{"compound": "Y2MgNi4Ge3", "space_group": "P-4m2", "method": "DFT (r2SCAN)", "E_f [eV per atom]": -0.62}
{"compound": "SrCaF4", "space_group": "P4/mmm", "system": "1 + 1 superlattice", "method": "HSE06+BSE", "BSE refractive index at 589 nm": 1.571}
{"compound": "Hf2CoIr", "space_group": "P4/mmm", "method": "DFT (r2SCAN)", "volume [A^3/atom]": 16.7}
{"compound": "BaCu3S3", "space_group": "R-3", "method": "DFT (r2SCAN)", "E_f [eV per atom]": -0.84}